First-principles data

Task: estimate the PBEsol + spin-orbit coupling result for TaTe₃ in #63.
Answer: intrinsic resistivity at 300 K 52.0 uOhm cm

Q: What does DFT (PBEsol) give for TaTi2Al4 in I4/mmm?
A: The intrinsic resistivity at 300 K is 37.6 uOhm cm.